Q: What does PET-OMat-S (machine-learned potential) give for orthorhombic Fe3NiO6 [Cmmm] (uniaxial ε_[001] = -4.5%, ε⊥ = 0)?
A: The strain energy per atom is 19.89 meV/atom and the applied uniaxial stress (σ > 0 for tension) is -13.58 GPa.

Task: estimate the SevenNet-l3i5 (machine-learned potential) result for chalcopyrite silver aluminium selenide (under biaxial strain of -1% in the (001) plane).
Answer: strain energy per atom 0.762 meV/atom and half-trace of the in-plane stress tensor (compression negative) -0.482 GPa

Task: estimate the rVV10 result for BiIn2SbTe6 [Pm] (+3% biaxial strain in the (001) plane, other dimensions held) (remark: doubtful: two programs disagree under rVV10).
Answer: strain energy per atom 14.68 meV/atom

Q: What does DFT (r2SCAN) give for triclinic Li2HPS4 [P1] (uniaxial ε_[100] = -3%, ε⊥ = 0)?
A: The strain energy per atom is 2.674 meV/atom and the applied uniaxial stress (σ > 0 for tension) is -1.319 GPa.